## Ga2AlPSb2 (I-4m2)
DFT (PBEsol) results
remark: without LO-TO splitting
highest phonon wavenumber at q = 0 (without LO–TO splitting): 352 cm-1

## MgCN2 (R-3m)
r2SCAN+rVV10 results
density ρ: 2.48 g/cm^3
cohesive energy of the solid: 5.57 eV atom⁻¹

## Ta2O5 (C2)
r2SCAN+rVV10 results
calculated band gap: 2.80 eV
experiment: Ta2O5 (phase not stated): band gap 3.9 eV

## rubidium tetrachloroferrate(III) (R-3m)
r2SCAN+U+rVV10 results
density ρ: 2.96 g/cm^3

## TiVC2 (P4/mmm)
DFT (PBEsol) results
wavenumber of the lowest-lying optical phonon at the Brillouin zone centre (negative if imaginary): 292.2 cm-1
phonon resistivity ρ_ph perpendicular to c at T = 300 K: 33.66 μΩ-cm
phonon-induced electrical resistivity in the c direction at 300 K: 20.52 μΩ-cm
electron-phonon coupling constant λ: 0.692
mean free path of electrons at 300 K: 4.327 nm

## PuNiAl (P-62m)
DFT (r2SCAN) results
largest local moment: 4.67 μB
net magnetization: 0.00 T
magnitude of the spin polarisation of the Fermi-level density of states: 0.0 %
energy change from FM to the most stable non-FM ordering: -81 meV per magnetic atom

## YCoSn (Pnma), no spin
DFT (r2SCAN) results
average volume per atom: 20.1 Å^3/atom

## NO2 (R-3m)
r2SCAN+D4 results
formation energy from the elements: -0.08 eV atom⁻¹